{"compound": "Cs₃P₆N₁₁", "space_group": "No. 213", "system": "300 K", "method": "DFT (r2SCAN)", "cubic forces at classical thermal displacements percent of harmonic": 12, "four phonon percent of heat carrying phonons scattering": 4, "tunnelling percent of conductivity": 17}
{"compound": "Cu₃In₃O₈", "space_group": "No. 14", "system": "300 K", "method": "DFT (r2SCAN)", "cubic forces at classical thermal displacements percent of harmonic": 17, "four phonon percent of heat carrying phonons scattering": 5, "tunnelling percent of conductivity": 6}
{"compound": "lithium indium double tungstate", "space_group": "No. 15", "system": "600 K", "method": "DFT (r2SCAN)", "cubic forces at classical thermal displacements percent of harmonic": 20, "four phonon percent of heat carrying phonons scattering": 13, "tunnelling percent of conductivity": 28}
{"compound": "Mg₂ZnBN₃", "space_group": "No. 194", "system": "600 K", "method": "DFT (r2SCAN)", "cubic forces at classical thermal displacements percent of harmonic": 24, "four phonon percent of heat carrying phonons scattering": 16, "tunnelling percent of conductivity": 2}
{"compound": "HfZrGa", "space_group": "Fmmm", "system": "at 300 K", "method": "DFT (r2SCAN)", "cubic forces at classical thermal displacements percent of harmonic": 14, "four phonon percent of heat carrying phonons scattering": 6, "tunnelling percent of conductivity": 1}
{"compound": "D022 VAl3", "space_group": "I4/mmm", "system": "at 300 K", "method": "DFT (r2SCAN)", "cubic forces at classical thermal displacements percent of harmonic": 12, "four phonon percent of heat carrying phonons scattering": 15, "tunnelling percent of conductivity": 0.00}
{"compound": "Bi2MgTe4", "space_group": "R-3m", "system": "at 300 K", "method": "r²SCAN+rVV10", "cubic forces at classical thermal displacements percent of harmonic": 21, "four phonon percent of heat carrying phonons scattering": 9, "tunnelling percent of conductivity": 8}
{"compound": "ScGaO3", "space_group": "R-3", "system": "at 300 K", "method": "DFT (r2SCAN)", "cubic forces at classical thermal displacements percent of harmonic": 14, "four phonon percent of heat carrying phonons scattering": 4, "tunnelling percent of conductivity": 5}
{"compound": "Hf₂N₂Se", "space_group": "No. 164", "system": "300 K", "method": "DFT (r2SCAN)", "cubic forces at classical thermal displacements percent of harmonic": 13, "four phonon percent of heat carrying phonons scattering": 11, "tunnelling percent of conductivity": 0.00}
{"compound": "BaCaGe", "space_group": "No. 62", "system": "600 K", "method": "DFT (r2SCAN)", "cubic forces at classical thermal displacements percent of harmonic": 27, "four phonon percent of heat carrying phonons scattering": 13, "tunnelling percent of conductivity": 18}
{"compound": "wurtzite InAs", "space_group": "P63mc", "system": "at 600 K", "method": "r²SCAN+rVV10", "cubic forces at classical thermal displacements percent of harmonic": 26, "four phonon percent of heat carrying phonons scattering": 40, "tunnelling percent of conductivity": 1}
{"compound": "Cs₂IrBr₄Cl₂", "space_group": "No. 139", "system": "300 K", "method": "r²SCAN+rVV10", "cubic forces at classical thermal displacements percent of harmonic": 23, "four phonon percent of heat carrying phonons scattering": 16, "tunnelling percent of conductivity": 11}
{"compound": "Mg₂Ni₃O₈", "space_group": "No. 12", "system": "600 K", "method": "r²SCAN+U", "cubic forces at classical thermal displacements percent of harmonic": 19, "four phonon percent of heat carrying phonons scattering": 10, "tunnelling percent of conductivity": 5}
{"compound": "YScO2Te", "space_group": "P21/m", "system": "at 600 K", "method": "DFT (r2SCAN)", "cubic forces at classical thermal displacements percent of harmonic": 20, "four phonon percent of heat carrying phonons scattering": 11, "tunnelling percent of conductivity": 9}
{"compound": "MgMnN₂", "space_group": "No. 166", "system": "300 K", "method": "DFT (r2SCAN)", "cubic forces at classical thermal displacements percent of harmonic": 12, "four phonon percent of heat carrying phonons scattering": 4, "tunnelling percent of conductivity": 1}
{"compound": "monazite samarium orthophosphate", "system": "300 K", "method": "DFT (r2SCAN)", "cubic forces at classical thermal displacements percent of harmonic": 13, "four phonon percent of heat carrying phonons scattering": 7, "tunnelling percent of conductivity": 9}
{"compound": "Y₃BiS₆", "space_group": "No. 148", "system": "600 K", "method": "r²SCAN+rVV10", "cubic forces at classical thermal displacements percent of harmonic": 26, "four phonon percent of heat carrying phonons scattering": 10, "tunnelling percent of conductivity": 21}
{"compound": "LiMoRuGa", "space_group": "No. 216", "system": "300 K", "method": "DFT (r2SCAN)", "cubic forces at classical thermal displacements percent of harmonic": 12, "four phonon percent of heat carrying phonons scattering": 8, "tunnelling percent of conductivity": 1}
{"compound": "Cu₂BeGeS₄", "space_group": "No. 121", "system": "600 K", "method": "DFT (r2SCAN)", "cubic forces at classical thermal displacements percent of harmonic": 26, "four phonon percent of heat carrying phonons scattering": 21, "tunnelling percent of conductivity": 6}
{"compound": "In₂MoSbO₈", "space_group": "No. 65", "system": "300 K", "method": "r²SCAN+U", "cubic forces at classical thermal displacements percent of harmonic": 14, "four phonon percent of heat carrying phonons scattering": 6, "tunnelling percent of conductivity": 2}
{"compound": "NbS₄", "space_group": "No. 15", "system": "600 K", "method": "r²SCAN+rVV10", "cubic forces at classical thermal displacements percent of harmonic": 22, "four phonon percent of heat carrying phonons scattering": 20, "tunnelling percent of conductivity": 8}
{"compound": "SrSc₂Si₃O₁₀", "space_group": "No. 11", "system": "300 K", "method": "DFT (r2SCAN)", "cubic forces at classical thermal displacements percent of harmonic": 14, "four phonon percent of heat carrying phonons scattering": 7, "tunnelling percent of conductivity": 9}
{"compound": "Ba₃Rh₂MoO₉", "space_group": "No. 194", "system": "300 K", "method": "DFT (r2SCAN)", "cubic forces at classical thermal displacements percent of harmonic": 14, "four phonon percent of heat carrying phonons scattering": 9, "tunnelling percent of conductivity": 10}
{"compound": "Ba2Nb5O9", "space_group": "P4/mmm", "system": "at 600 K", "method": "DFT (r2SCAN)", "cubic forces at classical thermal displacements percent of harmonic": 20, "four phonon percent of heat carrying phonons scattering": 11, "tunnelling percent of conductivity": 8}